Formula & Symmetry & Case & Functional & Result \\
\hline
YRhGe2 & Immm & (001) surface, ending in 2 Y over 2 Ge & r2SCAN & work function Φ 2.48 eV \\
SrRuAs & P4/nmm & - & r2SCAN+D3(BJ) & average DOS within approximately ±0.2 eV of the Fermi level 0.611 states/eV per atom; Voigt–Reuss–Hill shear modulus 29.56 GPa; Young's modulus (Voigt–Reuss–Hill average) 70.30 GPa; C11 126.6 GPa; C12 35.26 GPa; C13 18.37 GPa \\
ScNi2BiO6 & R3, no. 146 & at T = 600 K & r2SCAN+U & frequency at which the normalised accumulated lattice thermal conductivity reaches 50% 56 cm-1; frequency at which the normalised accumulated lattice thermal conductivity reaches 90% 110 cm-1 \\
Ir3Rh3Mg2B4 & Pm, no. 6 & - & r2SCAN & real permittivity ε′ at 633 nm 5.5; optical dielectric constant (imaginary part, 633 nm) 17 \\
Bi2P2Te4I3Br & Cm & - & r2SCAN+D3(BJ) & heat of formation -0.30 eV/atom \\
ordered In0.375Ga0.625As0.875Sb0.125 & Pm, no. 6 & same cell size and shape as In3Ga5P7Sb & r2SCAN & average nearest-neighbour interatomic distance 2.436 angstrom; average As-site bond length (4 nearest neighbors) 2.453 angstrom \\
Cu2Sc3Y2 & C2/m, no. 12 & - & r2SCAN & highest spin moment in any atom-centred sphere 0.22 Bohr magnetons \\
ordered SrTe0.25Se0.75 & P2/c, no. 13 & at T = 300 K & r2SCAN+rVV10 & intragrain lattice thermal conductivity along a for a grain size of 100 nm 4.2 W/mK; b-axis κph within one 100 nm crystallite 3.8 W/mK; lattice thermal conductivity along the c axis within a single 100 nm grain 4.2 W/mK \\